First-principles data

formula; symmetry; functional; atomic volume [Å^3/atom]
Mg2Rh3Sc; P-3m1; r²SCAN; 15